First-principles data

| Compound | Functional | Remark | Result |
|---|---|---|---|
| Fm-3m Cu(100) on I-42d CaGeN2(001), fit 2 | r2SCAN+rVV10 | this method failed a lab check: work of separation | work of separation (WoS) 2.10 J/m2 |
| film of Re(0001) on M′-fergusonite-type YTaO4(010) | r2SCAN+rVV10 | this method failed a lab check: a work of adhesion's change between two substrates | interfacial cleavage energy 0.88 J/m2; adhesion work (no more than twice the surface energy of the metal) 0.88 J/m2; wetting angle 136 ° |